DFT results

At the HSE06+SOC level, holes in AgScMo2O8 (space group P-3m1) (remark: The holes are so heavy that they may hop rather than move in bands, which the calculation assumes) shows a peak τ-scaled power factor σS²/τ at 300 K of 3.9 ×10¹⁰ W/(m K² s), a peak τ-scaled power factor σS²/τ at 600 K of 3.1 ×10¹⁰ W/(m K² s) and a peak τ-scaled power factor σS²/τ at 900 K of 2.4 ×10¹⁰ W/(m K² s).
According to HSE06+SOC, conduction electrons in ReGaSi (space group P4/nmm, #129) has a peak τ-scaled power factor σS²/τ at 300 K of 15 ×10¹⁰ W/(m K² s), a peak τ-scaled power factor σS²/τ at 600 K of 46 ×10¹⁰ W/(m K² s) and a peak τ-scaled power factor σS²/τ at 900 K of 79 ×10¹⁰ W/(m K² s).
According to HSE06+SOC, holes in the valence band of AgCuS (space group Cmcm, #63) has a maximum S²σ/τ at 300 K for abs(S) ≥ 100 μV/K of 4.4 ×10¹⁰ W/(m K² s) and a maximum S²σ/τ at 600 K for abs(S) ≥ 100 μV/K of 24 ×10¹⁰ W/(m K² s).
At the r2SCAN+SOC level, holes in CsNa2Cl3·2H2O (space group C2/c) shows a peak τ-scaled power factor σS²/τ at 300 K of 19 ×10¹⁰ W/(m K² s), a peak τ-scaled power factor σS²/τ at 600 K of 17 ×10¹⁰ W/(m K² s) and a peak τ-scaled power factor σS²/τ at 900 K of 14 ×10¹⁰ W/(m K² s).
According to HSE06+SOC, conduction electrons in CdSnAsP (space group R3m, #160) has a maximum S²σ/τ at 300 K for abs(S) ≥ 100 μV/K of 3.3 ×10¹⁰ W/(m K² s).
At the r2SCAN+SOC level, holes in the valence band of Y₄SnTe₄ (space group C2/m, #12) (remark: The undoped crystal's own electrons and holes change the coefficient by 10 μV/K or more up to 10²⁰ per cm³ at 300 K, up to 10²⁰ at 600 K and up to 10²⁰ at 900 K, and the second set's often at heavier doping and lower temperature too. Those values, of which some even have their sign reversed, hang on the overlap, and on giving electrons and holes the same relaxation time. r2SCAN can close a real gap. HSE06 gives these bands no gap) shows a peak τ-scaled power factor σS²/τ at 300 K of 1.9 ×10¹⁰ W/(m K² s), a peak τ-scaled power factor σS²/τ at 600 K of 5.2 ×10¹⁰ W/(m K² s) and a peak τ-scaled power factor σS²/τ at 900 K of 8.4 ×10¹⁰ W/(m K² s).
According to HSE06+SOC, holes in the valence band of KReO₄ (space group I4₁/a, #88) (remark: The holes are so heavy that they may hop rather than move in bands, which the calculation assumes) has a peak τ-scaled power factor σS²/τ at 300 K of 12 ×10¹⁰ W/(m K² s), a peak τ-scaled power factor σS²/τ at 600 K of 15 ×10¹⁰ W/(m K² s) and a peak τ-scaled power factor σS²/τ at 900 K of 15 ×10¹⁰ W/(m K² s).
At the HSE06+SOC level, electrons in K2SO4 (space group Pnma) shows a peak τ-scaled power factor σS²/τ at 300 K of 3.0 ×10¹⁰ W/(m K² s), a peak τ-scaled power factor σS²/τ at 600 K of 8.3 ×10¹⁰ W/(m K² s) and a peak τ-scaled power factor σS²/τ at 900 K of 15 ×10¹⁰ W/(m K² s).
At the r2SCAN+SOC level, conduction electrons in C₄H₈BNaO₄ (space group C2/c, #15) shows a peak τ-scaled power factor σS²/τ at 300 K of 6.8 ×10¹⁰ W/(m K² s), a peak τ-scaled power factor σS²/τ at 600 K of 17 ×10¹⁰ W/(m K² s) and a peak τ-scaled power factor σS²/τ at 900 K of 27 ×10¹⁰ W/(m K² s).
According to HSE06+SOC, conduction electrons in ordered Mg₀.₄Hg₀.₂Zn₀.₄Se (space group I4̄m2, #119) has a peak τ-scaled power factor σS²/τ at 300 K of 1.6 ×10¹⁰ W/(m K² s), a peak τ-scaled power factor σS²/τ at 600 K of 4.2 ×10¹⁰ W/(m K² s) and a peak τ-scaled power factor σS²/τ at 900 K of 7.1 ×10¹⁰ W/(m K² s).
According to HSE06+SOC, conduction electrons in Cu₂MgGeSe₄ (space group I4̄2m, #121) has a maximum S²σ/τ at 300 K for abs(S) ≥ 100 μV/K of 1.5 ×10¹⁰ W/(m K² s), a maximum S²σ/τ at 600 K for abs(S) ≥ 100 μV/K of 6.7 ×10¹⁰ W/(m K² s) and a maximum S²σ/τ at 900 K for abs(S) ≥ 100 μV/K of 22 ×10¹⁰ W/(m K² s).
According to r2SCAN+SOC, conduction electrons in CdAlSbS (space group R3m, #160) (remark: The undoped crystal's own electrons and holes change the coefficient by 10 μV/K or more up to 10¹⁸ per cm³ at 900 K, and the second set's often at heavier doping and lower temperature too. Those values hang on the gap, and on giving electrons and holes the same relaxation time. r2SCAN usually makes a gap too narrow. HSE06 gives these bands a gap of 0.83 eV) has a peak τ-scaled power factor σS²/τ at 300 K of 1.7 ×10¹⁰ W/(m K² s), a peak τ-scaled power factor σS²/τ at 600 K of 4.7 ×10¹⁰ W/(m K² s) and a peak τ-scaled power factor σS²/τ at 900 K of 8.5 ×10¹⁰ W/(m K² s).
According to r2SCAN+SOC, conduction electrons in ordered Cd₀.₅Zn₀.₅Se (space group Pmn2₁, #31) has a peak τ-scaled power factor σS²/τ at 300 K of 1.3 ×10¹⁰ W/(m K² s), a peak τ-scaled power factor σS²/τ at 600 K of 3.7 ×10¹⁰ W/(m K² s) and a peak τ-scaled power factor σS²/τ at 900 K of 6.6 ×10¹⁰ W/(m K² s).
According to HSE06+SOC, conduction electrons in AgCuInGaTe₄ (space group I4̄, #82) has a maximum S²σ/τ at 300 K for abs(S) ≥ 100 μV/K of 1.1 ×10¹⁰ W/(m K² s) and a maximum S²σ/τ at 600 K for abs(S) ≥ 100 μV/K of 4.4 ×10¹⁰ W/(m K² s).
According to HSE06+SOC, holes in the valence band of MgAl₂S₄ (space group Pnma, #62) has a peak τ-scaled power factor σS²/τ at 300 K of 18 ×10¹⁰ W/(m K² s), a peak τ-scaled power factor σS²/τ at 600 K of 39 ×10¹⁰ W/(m K² s) and a peak τ-scaled power factor σS²/τ at 900 K of 48 ×10¹⁰ W/(m K² s).
According to r2SCAN+SOC, conduction electrons in Nb₂Ru₃Si₂ (space group R3m, #160) (remark: The undoped crystal's own electrons and holes change the coefficient by 10 μV/K or more up to 10¹⁸ per cm³ at 300 K, up to 10¹⁹ at 600 K and up to 10²⁰ at 900 K, and the second set's often at heavier doping and lower temperature too. Those values hang on the gap, and on giving electrons and holes the same relaxation time. HSE06 gives these bands a gap of 0.65 eV) has a peak τ-scaled power factor σS²/τ at 300 K of 7.2 ×10¹⁰ W/(m K² s), a peak τ-scaled power factor σS²/τ at 600 K of 19 ×10¹⁰ W/(m K² s) and a peak τ-scaled power factor σS²/τ at 900 K of 31 ×10¹⁰ W/(m K² s).
At the r2SCAN+SOC level, conduction electrons in Ag₂MgSnSe₄ (space group I4̄2m, #121) (remark: The undoped crystal's own electrons and holes change the coefficient by 10 μV/K or more up to 10¹⁸ per cm³ at 600 K and up to 10¹⁹ at 900 K, and the second set's often at heavier doping and lower temperature too. Those values hang on the gap, and on giving electrons and holes the same relaxation time. r2SCAN usually makes a gap too narrow. HSE06 gives these bands a gap of 0.97 eV) shows a maximum S²σ/τ at 900 K for abs(S) ≥ 100 μV/K of 6.7 ×10¹⁰ W/(m K² s).
At the r2SCAN+SOC level, holes in the valence band of Na₃Ga(HPO₄)(PO₄)(OH) (space group C2/m, #12) (remark: The holes are so heavy that they may hop rather than move in bands, which the calculation assumes) shows a peak τ-scaled power factor σS²/τ at 300 K of 1.3 ×10¹⁰ W/(m K² s), a peak τ-scaled power factor σS²/τ at 600 K of 1.0 ×10¹⁰ W/(m K² s) and a peak τ-scaled power factor σS²/τ at 900 K of 1.4 ×10¹⁰ W/(m K² s).
According to r2SCAN+SOC, conduction electrons in Sn₃(PO₄)F₃ (space group R3, #146) has a peak τ-scaled power factor σS²/τ at 300 K of 26 ×10¹⁰ W/(m K² s), a peak τ-scaled power factor σS²/τ at 600 K of 46 ×10¹⁰ W/(m K² s) and a peak τ-scaled power factor σS²/τ at 900 K of 52 ×10¹⁰ W/(m K² s).
At the HSE06+SOC level, holes in CsPbF3 (space group R3c) shows a peak τ-scaled power factor σS²/τ at 300 K of 3.2 ×10¹⁰ W/(m K² s), a peak τ-scaled power factor σS²/τ at 600 K of 8.9 ×10¹⁰ W/(m K² s) and a peak τ-scaled power factor σS²/τ at 900 K of 19 ×10¹⁰ W/(m K² s).
At the r2SCAN+SOC level, conduction electrons in Sr₂MgBiSb (space group Cmc2₁, #36) (remark: The undoped crystal's own electrons and holes change the coefficient by 10 μV/K or more up to 10¹⁸ per cm³ at 900 K, and the second set's often at heavier doping and lower temperature too. Those values hang on the gap, and on giving electrons and holes the same relaxation time. r2SCAN usually makes a gap too narrow. HSE06 gives these bands a gap of 0.88 eV) shows a maximum S²σ/τ at 300 K for abs(S) ≥ 100 μV/K of 3.7 ×10¹⁰ W/(m K² s), a maximum S²σ/τ at 600 K for abs(S) ≥ 100 μV/K of 9.9 ×10¹⁰ W/(m K² s) and a maximum S²σ/τ at 900 K for abs(S) ≥ 100 μV/K of 22 ×10¹⁰ W/(m K² s).
At the HSE06+SOC level, holes in Zr2ON2 (space group P1) shows a peak τ-scaled power factor σS²/τ at 300 K of 7.6 ×10¹⁰ W/(m K² s), a peak τ-scaled power factor σS²/τ at 600 K of 13 ×10¹⁰ W/(m K² s) and a peak τ-scaled power factor σS²/τ at 900 K of 15 ×10¹⁰ W/(m K² s).
According to r2SCAN+SOC, conduction electrons in Ba₂Ca₂Bi₂Se (space group I4/mmm, #139) (remark: The undoped crystal's own electrons and holes change the coefficient by 10 μV/K or more up to 10¹⁸ per cm³ at 600 K and up to 10¹⁹ at 900 K, and the second set's often at heavier doping and lower temperature too. Those values hang on the gap, and on giving electrons and holes the same relaxation time. r2SCAN usually makes a gap too narrow. HSE06 gives these bands a gap of 0.45 eV) has a peak τ-scaled power factor σS²/τ at 300 K of 2.6 ×10¹⁰ W/(m K² s), a peak τ-scaled power factor σS²/τ at 600 K of 7.2 ×10¹⁰ W/(m K² s) and a peak τ-scaled power factor σS²/τ at 900 K of 18 ×10¹⁰ W/(m K² s).
At the r2SCAN+SOC level, holes in the valence band of AlPS₄ (space group P222, #16) shows a peak τ-scaled power factor σS²/τ at 300 K of 5.1 ×10¹⁰ W/(m K² s), a peak τ-scaled power factor σS²/τ at 600 K of 11 ×10¹⁰ W/(m K² s) and a peak τ-scaled power factor σS²/τ at 900 K of 15 ×10¹⁰ W/(m K² s).
At the r2SCAN+SOC level, conduction electrons in SrCuTeF (space group P4/nmm, #129) shows a peak τ-scaled power factor σS²/τ at 300 K of 3.8 ×10¹⁰ W/(m K² s), a peak τ-scaled power factor σS²/τ at 600 K of 18 ×10¹⁰ W/(m K² s) and a peak τ-scaled power factor σS²/τ at 900 K of 43 ×10¹⁰ W/(m K² s).
At the HSE06+SOC level, conduction electrons in ordered ZnSn₀.₅Si₀.₅N₂ (space group Pmn2₁, #31) shows a peak τ-scaled power factor σS²/τ at 300 K of 2.0 ×10¹⁰ W/(m K² s), a peak τ-scaled power factor σS²/τ at 600 K of 5.6 ×10¹⁰ W/(m K² s) and a peak τ-scaled power factor σS²/τ at 900 K of 10 ×10¹⁰ W/(m K² s).
At the r2SCAN+SOC level, holes in the valence band of LaCuMgSe₃ (space group P2₁/m, #11) (remark: The undoped crystal's own electrons and holes change the coefficient by 10 μV/K or more up to 10¹⁸ per cm³ at 900 K, and the second set's often at heavier doping and lower temperature too. Those values hang on the gap, and on giving electrons and holes the same relaxation time. r2SCAN usually makes a gap too narrow. HSE06 gives these bands a gap of 1.49 eV) shows a peak τ-scaled power factor σS²/τ at 300 K of 9.1 ×10¹⁰ W/(m K² s), a peak τ-scaled power factor σS²/τ at 600 K of 15 ×10¹⁰ W/(m K² s) and a peak τ-scaled power factor σS²/τ at 900 K of 19 ×10¹⁰ W/(m K² s).
At the HSE06+SOC level, electrons in AgBi2Se3Cl (space group P21/m) shows a peak τ-scaled power factor σS²/τ at 300 K of 8.0 ×10¹⁰ W/(m K² s), a peak τ-scaled power factor σS²/τ at 600 K of 18 ×10¹⁰ W/(m K² s) and a peak τ-scaled power factor σS²/τ at 900 K of 27 ×10¹⁰ W/(m K² s).
According to r2SCAN+SOC, holes in the valence band of LuScO₃ (space group Pnma, #62) has a peak τ-scaled power factor σS²/τ at 300 K of 19 ×10¹⁰ W/(m K² s), a peak τ-scaled power factor σS²/τ at 600 K of 24 ×10¹⁰ W/(m K² s) and a peak τ-scaled power factor σS²/τ at 900 K of 22 ×10¹⁰ W/(m K² s).
According to r2SCAN+SOC, holes in the valence band of Ca₂Hf₃O₈ (space group C2/m, #12) has a peak τ-scaled power factor σS²/τ at 300 K of 24 ×10¹⁰ W/(m K² s), a peak τ-scaled power factor σS²/τ at 600 K of 30 ×10¹⁰ W/(m K² s) and a peak τ-scaled power factor σS²/τ at 900 K of 30 ×10¹⁰ W/(m K² s).
According to r2SCAN+SOC, conduction electrons in monoclinic Ca₂Nb₂O₇ has a peak τ-scaled power factor σS²/τ at 300 K of 4.6 ×10¹⁰ W/(m K² s), a peak τ-scaled power factor σS²/τ at 600 K of 12 ×10¹⁰ W/(m K² s) and a peak τ-scaled power factor σS²/τ at 900 K of 15 ×10¹⁰ W/(m K² s).
According to r2SCAN+SOC, holes in gamma-SnF2 (space group P41212) has a peak τ-scaled power factor σS²/τ at 300 K of 5.0 ×10¹⁰ W/(m K² s), a peak τ-scaled power factor σS²/τ at 600 K of 14 ×10¹⁰ W/(m K² s) and a peak τ-scaled power factor σS²/τ at 900 K of 24 ×10¹⁰ W/(m K² s).